Calculated properties

compound  symmetry  case  functional  remark  result
rhombohedral RhGeTe3  R-3, no. 148  point defect I(Te), in the growth regime where the defect forms most readily  r²SCAN+rVV10 with HSE06 band edges  -  formation energy with Fermi level at valence band top (charge +1) 1.41 eV; formation energy with Fermi level at valence band top (charge 0) 1.94 eV; formation energy with Fermi level at valence band top (charge -1) 2.50 eV
CaFe2O4-type SrY2O4  -  point defect Vac(Y), 4c site (0.08, 0.25, 0.39), most favorable growth conditions for this defect  r²SCAN with HSE06 band edges  further charges may be stable  formation energy with Fermi level at valence band top (charge +1) 4.23 eV; formation energy with Fermi level at valence band top (charge -1) 6.25 eV; formation energy with Fermi level at valence band top (charge -2) 6.80 eV; formation energy with Fermi level at valence band top (charge -3) 8.70 eV
In2MoO4(TeO3)2  P21/c  Te on In's site, site 4e at 0.18 0.74 0.13, in the growth that favours it most  r²SCAN+rVV10 with HSE06 band edges  further charges may be stable  formation energy with Fermi level at valence band top (charge +3) -4.22 eV; formation energy with Fermi level at valence band top (charge +2) -2.36 eV; formation energy with Fermi level at valence band top (charge +1) -1.37 eV
chalcopyrite MgSiP2  I-42d  P on Si's site, in the growth that favours it most  r²SCAN with HSE06 band edges  further charges may be stable  formation energy with Fermi level at valence band top (charge +1) -0.31 eV; formation energy with Fermi level at valence band top (charge -1) 3.59 eV
CdZn4Te4S  Imm2  V on Zn's site, site 4d at 0 0.41 0.05, in the growth that favours it most  r²SCAN+rVV10 with HSE06 band edges  further charges may be stable  formation energy with Fermi level at valence band top (charge +1) 0.62 eV; formation energy with Fermi level at valence band top (charge 0) 1.48 eV; formation energy with Fermi level at valence band top (charge -1) 3.50 eV; formation energy with Fermi level at valence band top (charge -2) 5.90 eV
monoclinic AgCdAlTe3 (silver cadmium aluminum telluride)  Cm, no. 8  point defect F(Te), at (0.5, 0, 0.26) on Wyckoff site 2a, growth optimized to form this defect  r²SCAN+rVV10 with HSE06 band edges  -  formation energy with Fermi level at valence band top (charge +1) 1.60 eV; formation energy with Fermi level at valence band top (charge -1) 3.16 eV; formation energy with Fermi level at valence band top (charge -2) 4.65 eV; formation energy with Fermi level at valence band top (charge -3) 6.51 eV
HP3-SiS2  -  point defect H(i), in the growth regime where the defect forms most readily  r²SCAN with HSE06 band edges  -  formation energy with Fermi level at valence band top (charge +1) -0.43 eV; formation energy with Fermi level at valence band top (charge 0) 2.94 eV; formation energy with Fermi level at valence band top (charge -1) 4.75 eV
orthorhombic TlTaS3 (thallium tantalum sulfide)  Pnma, no. 62  point defect P(S), 4c site (0.31, 0.25, 0.5), most favorable growth conditions for this defect  r²SCAN with HSE06 band edges  -  formation energy with Fermi level at valence band top (charge +3) -0.15 eV; formation energy with Fermi level at valence band top (charge +2) 0.56 eV; formation energy with Fermi level at valence band top (charge 0) 2.50 eV; formation energy with Fermi level at valence band top (charge -1) 2.94 eV
tetragonal BaZrN2 (barium zirconium nitride)  P4/nmm, no. 129  point defect O(N), 2c site (0.25, 0.25, 0.68), most favorable growth conditions for this defect  r²SCAN with HSE06 band edges  -  formation energy with Fermi level at valence band top (charge +1) -1.88 eV; formation energy with Fermi level at valence band top (charge 0) 0.18 eV
berlinite-type GaPO4  -  point defect Ga(i), in the growth regime where the defect forms most readily  r²SCAN with HSE06 band edges  further charges may be stable  formation energy with Fermi level at valence band top (charge +3) -5.92 eV; formation energy with Fermi level at valence band top (charge +2) -3.15 eV; formation energy with Fermi level at valence band top (charge +1) -0.89 eV
2H-WSe2  P63/mmc, no. 194  point defect P(i), in the growth regime where the defect forms most readily  r²SCAN+rVV10 with HSE06 band edges  -  formation energy with Fermi level at valence band top (charge +1) 3.02 eV; formation energy with Fermi level at valence band top (charge 0) 3.05 eV; formation energy with Fermi level at valence band top (charge -1) 3.28 eV
ZnInGaO4  R3m  Pb on Ga's site, in the growth that favours it most  r²SCAN with HSE06 band edges  further charges may be stable  formation energy with Fermi level at valence band top (charge -1) 4.65 eV